crystal, space group, case, functional, remark, result
Sr2N, R-3m, -, r2SCAN, -, E_f -0.68 eV/atom
Ba2HoTaO6, "I4/m, no. 87", -, r2SCAN, -, "m_e* (DOS) 2.2 m_e; 300 K effective density of conduction-band states N_C 7.9e+19 cm⁻³; energy separation between the two lowest conduction bands 0.00 eV; m_h* 2.5 m_e; m*_DOS,h 10 m_e; effective density of states for holes at room temperature 7.9e+20 cm⁻³"
Rh7Sn3, "C2/m, no. 12", -, r2SCAN, -, "CIELAB lightness 84; a* -1; color parameter b* 2; CIE 1976 a,b chroma 3"
BAsO3, "P-1, no. 2", -, r²SCAN+rVV10, -, B 2p orbital occupancy per atom 1.0; occupied B 2p band center relative to the valence band maximum -5.32 eV; As 4s orbital occupancy per atom 1.4; occupied As 4s band center relative to the valence band maximum -7.21 eV; As 4p orbital occupancy per atom 1.7; occupied As 4p band center relative to the valence band maximum -4.12 eV
CaAgAsO4, "Cmcm, no. 63", -, r2SCAN, -, root-mean-square displacement of silver atoms along a at 298 K 0.172 Å; rms vibrational amplitude of Ag in the b direction at 298 K 0.104 Å; u_rms of Ag along c at 298 K 0.135 Å; root-mean-square displacement of calcium atoms along a at 298 K 0.096 Å; rms vibrational amplitude of Ca in the b direction at 298 K 0.092 Å; u_rms of Ca along c at 298 K 0.083 Å
Sc2MgPt4Zn, "R-3m, no. 166", -, r2SCAN, -, E_f -1.05 eV/atom
La2MnRh3Sn4, "P-4m2, no. 115", -, r2SCAN, -, shortest Rh–Sn bond length 2.61 Å; shortest Mn–Sn bond length 2.71 Å; shortest La–Sn bond length 3.43 Å
NaScO2(10-14)/tetragonal BaTiO3(100), -, -, r²SCAN+rVV10, -, ideal work of separation (W_sep) 1.15 J/m^2; shortest nearest-neighbour distance across the interface 1.93 Å; interface dipole barrier -1.62 eV
amorphous Sb19Ge12Se41Te28, -, -, r²SCAN+rVV10, a learned potential made the glass; this method failed its lab check; its conductivities tend to be low, thermal conductivity at 100 K from Allen-Feldman theory 0.123 W m⁻¹ K⁻¹; thermal conductivity at 150 K from Allen-Feldman theory 0.129 W m⁻¹ K⁻¹; thermal conductivity at 200 K from Allen-Feldman theory 0.131 W m⁻¹ K⁻¹; thermal conductivity at 250 K from Allen-Feldman theory 0.132 W m⁻¹ K⁻¹; thermal conductivity at 400 K from Allen-Feldman theory 0.133 W m⁻¹ K⁻¹; thermal conductivity at 500 K from Allen-Feldman theory 0.133 W m⁻¹ K⁻¹
alpha-MnAs, "P63/mmc, no. 194", -, r2SCAN, -, average vibrational frequency of the manganese atoms 174 cm⁻¹; average vibrational frequency of the arsenic atoms 151 cm⁻¹
wurtz-stannite Cu2CdSiS4, -, -, r2SCAN, -, root-mean-square displacement of silicon atoms along a at 298 K 0.086 Å; rms vibrational amplitude of Si in the b direction at 298 K 0.086 Å; u_rms of Si along c at 298 K 0.083 Å; root-mean-square displacement of sulfur atoms along a at 298 K 0.096 Å; rms vibrational amplitude of S in the b direction at 298 K 0.097 Å; u_rms of S along c at 298 K 0.092 Å
SrMgGe, "Pnma, no. 62", "antimony-on-germanium substitution, 1 in 8", optB86b-vdW, -, theoretical E_gap (HOMO-LUMO) 0.000 eV
BaMgTe2O7, "Ama2, no. 40", "sulfur-on-oxygen substitution, site 8c at 0.01 0.14 0.69, in the growth that favours it most", r²SCAN with HSE06 band edges, further charges may be stable, ΔH_f (E_F = E_VBM + E_g/2) 5.74 eV
SrMg9In3, "C2/m, no. 12", -, r2SCAN, -, spectral reflectance R(λ) at 450 nm 79 %; spectral reflectance R(λ) at 550 nm 79 %; spectral reflectance R(λ) at 633 nm 78 %; spectral reflectance R(λ) at 650 nm 78 %
Zn7P10, "Fdd2, no. 43", -, r2SCAN, -, "m_e* (DOS) 0.83 m_e; 300 K effective density of conduction-band states N_C 1.9e+19 cm⁻³; energy separation between the two lowest conduction bands 0.04 eV; m_h* 1.1 m_e; m*_DOS,h 1.8 m_e; effective density of states for holes at room temperature 5.8e+19 cm⁻³"
AuInSe2, "I-42m, no. 121", -, r²SCAN+rVV10, -, square root of the per-axis mean-square displacement (MSD) of Au at 298 K 0.152 Å; square root of the per-axis mean-square displacement (MSD) of In at 298 K 0.157 Å; square root of the per-axis mean-square displacement (MSD) of Se at 298 K 0.150 Å